First-principles data

We ran r²SCAN+rVV10 on ThB$_{12}$ (space group Fm$\bar{3}$m, #225) and found that its unit cell volume (Z = 4) is 437.8 Å³. We ran HSE06+D3 on InSb$_3$STe$_5$ (space group Cm, #8) and found that its conventional cell volume (Z = 2) is 617.7 Å³.